Calculated properties

| crystal | space group | method | calculated Eg [eV] |
|---|---|---|---|
| sodium magnesium chromium hydride Na2MgCrH6 | P4/mmm, tetragonal | DFT-HSE06 | 0.00 |